LaCo3Pt2 [P6/mmm]
functional: DFT-r2SCAN
cell volume (6 atoms): 100.7 Å³
volume per atom: 16.78 Å³

Y2VCo16 [R3m]
functional: DFT-r2SCAN
cell volume (hexagonal axes): 724.5 Å³
number of formula units Z: 3
volume per atom: 12.71 Å³

Lu3Si2F [P-4m2]
functional: PET-MAD-S 1.6 (machine-learned potential)
remark: doubtful: it relaxed to a cell whose proportions differ from the given one's by over 8%
cell volume: 129.2 Å³
number of formula units Z: 1
volume per atom: 21.53 Å³

SnWO5 [I4mm]
functional: DFT-PBE
cell volume: 266.3 Å³
number of formula units Z: 2
volume per atom: 19.02 Å³

Pd6NiIn2 [C2/m]
functional: DFT-PBEsol
cell volume (18 atoms): 273.4 Å³

TaNbO5 [Pmc2_1]
functional: DFT-r2SCAN
cell volume: 241.5 Å³
number of formula units Z: 2

Zn6S2Te3Se [P1]
functional: DFT-r2SCAN
cell volume (12 atoms): 291.7 Å³
volume per atom: 24.31 Å³

Li4SrBi2 [R-3m]
functional: DFT-PBEsol
cell volume (hexagonal axes, Z = 3): 500.6 Å³

Sc4GeAsTe2 [P2/m]
functional: PET-OMat-S (machine-learned potential)
cell volume: 186.2 Å³
number of atoms in the cell: 8

TlSnSe3 [P-31m]
functional: DFT (LDA)
cell volume: 270.4 Å³
number of atoms in the cell: 10

Mn2Co3Ge [Immm]
functional: DFT-r2SCAN
cell volume: 275.8 Å³
number of formula units Z: 4

Au2SbSe [R-3m]
functional: DFT-PBEsol
cell volume (hexagonal axes): 254.0 Å³
number of atoms in the cell: 12

ScAgGe [P-6m2]
functional: PET-OMAD-S (machine-learned potential)
cell volume: 108.4 Å³
number of formula units Z: 2

BaZnIn3 [I-4m2]
functional: DFT-r2SCAN
cell volume: 280.2 Å³
number of atoms in the cell: 10
volume per atom: 28.02 Å³

Mg3WN3 [Cmcm]
functional: OFR2
cell volume (28 atoms): 318.0 Å³

Lu4Pt3Ge2 [P-62m]
functional: DFT-PBE
cell volume (Z = 1): 181.5 Å³

C14 ZrV2
functional: SevenNet-l3i5 (machine-learned potential)
cell volume: 200.2 Å³
number of atoms in the cell: 12

InScO3 [P6_3/mmc]
functional: DFT-PBE
cell volume: 131.7 Å³
number of atoms in the cell: 10

ScNbO4 (scandium orthoniobate) [Cmmm]
functional: MS-PBEl
cell volume: 145.7 Å³
number of formula units Z: 2

Be2GeCl6 [C2/c]
functional: DFT-r2SCAN
cell volume (Z = 4): 815.4 Å³
volume per atom: 22.65 Å³

2H-gallium(III) arsenide
functional: DFT-r2SCAN
cell volume (Z = 2): 91.00 Å³
volume per atom: 22.75 Å³

Ga4AlP5 [I-4]
functional: MACE-MPA-0 (machine-learned potential)
cell volume: 417.4 Å³
number of formula units Z: 2

BaSnS3 [P4mm]
functional: SevenNet-l3i5 (machine-learned potential)
cell volume: 140.8 Å³
number of atoms in the cell: 5
volume per atom: 28.15 Å³

Ba2CaBiO6 [R-3]
functional: DFT-r2SCAN
cell volume (hexagonal axes): 485.1 Å³
number of atoms in the cell: 30

Lu2In2S [R-3m]
functional: HISS
cell volume (hexagonal axes, Z = 3): 370.4 Å³

Sc5Sn3 [P6_3/mcm]
functional: HSE06+D3
cell volume: 353.0 Å³
number of atoms in the cell: 16

KCoSe2 [R3m]
functional: DFT-PBEsol
cell volume (hexagonal axes): 247.0 Å³
number of formula units Z: 3

cubic cuprous nitride
functional: PBEsol+D3(BJ)
cell volume (Z = 1): 52.19 Å³
volume per atom: 13.05 Å³

PbZn3S2Se2 [Pmm2]
functional: DFT-HSE06
cell volume: 198.7 Å³
number of atoms in the cell: 8

ZnMnFe2S4 [I-42m]
functional: DFT-r2SCAN
cell volume (16 atoms): 317.1 Å³
volume per atom: 19.82 Å³

ZrNiZnSi2 [I-4m2]
functional: DFT-HSE06
cell volume (Z = 2): 143.5 Å³
volume per atom: 14.35 Å³

BaCdO2 [Pnma]
functional: DFT (LDA)
cell volume: 255.5 Å³
number of formula units Z: 4
volume per atom: 15.97 Å³